DFT results

TlYbSe2 (P63/mmc) by r²SCAN → unit-cell volume (Z = 2) 224.6 Å³, volume per atom 28.08 Å³
2H-copper gallium oxide (P63/mmc, #194) by r2SCAN+U → unit-cell volume (8 atoms) 87.36 Å³
nickel trialuminide (C2/m, #12) by DFT-LDA → unit-cell volume (8 atoms) 106.4 Å³
C1 Si3 (P3m1, #156) by GGA-PBEsol → unit-cell volume (Z = 3) 174.6 Å³, volume per atom 14.55 Å³
2H-barium manganite (P63/mmc, #194) by LDA+U (remark: not the ground state) → unit-cell volume (10 atoms) 132.3 Å³
Au1 Si1 Y1 (P-62m, #189) by r²SCAN → unit-cell volume (9 atoms) 176.5 Å³
Ba2 Cu1 Ir1 O6 (I4/m, #87) by r²SCAN → unit-cell volume 266.4 Å³, number of atoms in the cell 20
magnesium tungsten oxide (Cmcm, #63) by r²SCAN → unit-cell volume (24 atoms) 317.0 Å³, volume per atom 13.21 Å³